According to r²SCAN+rVV10, 2H-tin disulfide in P-3m1, trigonal (temperature: 600 K) has a cubic-to-harmonic force ratio in percent at classical thermal displacements of 22, a percentage contribution of four-phonon processes to the scattering of heat-carrying phonons of 8 and a percentage contribution of tunneling to thermal conductivity of 2.

According to r²SCAN, rhombohedral Pr4Si3S12 in R3c, rhombohedral (temperature: 600 K) has a cubic-to-harmonic force ratio in percent at classical thermal displacements of 22, a percentage contribution of four-phonon processes to the scattering of heat-carrying phonons of 29 and a percentage contribution of tunneling to thermal conductivity of 67.

According to r²SCAN+U, Ca2CrSbO6 in P21/m (at 300 K) has a cubic-to-harmonic force ratio in percent at classical thermal displacements of 15, a percentage contribution of four-phonon processes to the scattering of heat-carrying phonons of 9 and a percentage contribution of tunneling to thermal conductivity of 7.

At the r²SCAN level, α-gadolinium metaborate (temperature: 600 K) shows a cubic-to-harmonic force ratio in percent at classical thermal displacements of 17, a percentage contribution of four-phonon processes to the scattering of heat-carrying phonons of 20 and a percentage contribution of tunneling to thermal conductivity of 29.

According to r²SCAN+U, orthorhombic GaFeNiO4 in Imma, orthorhombic (temperature: 300 K) has a cubic-to-harmonic force ratio in percent at classical thermal displacements of 16, a percentage contribution of four-phonon processes to the scattering of heat-carrying phonons of 3 and a percentage contribution of tunneling to thermal conductivity of 2.

According to r²SCAN, trigonal Ir2PdF9 in P321, trigonal (temperature: 300 K) has a cubic-to-harmonic force ratio in percent at classical thermal displacements of 18, a percentage contribution of four-phonon processes to the scattering of heat-carrying phonons of 14 and a percentage contribution of tunneling to thermal conductivity of 8.

At the r²SCAN+U level, monoclinic NiCrO5P in C2/c, monoclinic (temperature: 600 K) shows a cubic-to-harmonic force ratio in percent at classical thermal displacements of 19, a percentage contribution of four-phonon processes to the scattering of heat-carrying phonons of 16 and a percentage contribution of tunneling to thermal conductivity of 11.

According to r²SCAN, Ta3B4 in Immm (at 600 K) has a cubic-to-harmonic force ratio in percent at classical thermal displacements of 15, a percentage contribution of four-phonon processes to the scattering of heat-carrying phonons of 5 and a percentage contribution of tunneling to thermal conductivity of 1.